Simulation summary

According to GGA-PBEsol, Al substituting for Ru in hcp Ru in P63/mmc (1 in 36) has a N(E) within ~0.4 eV of EF of 0.826 states/eV per atom.